* zinc silicate-IV, neutral vacancy on the oxygen sublattice: r2SCAN meta-GGA vacancy formation energy of the most electronegative element 5.15 eV, change in total supercell magnetisation on introducing a vacancy 0.00 Bohr magnetons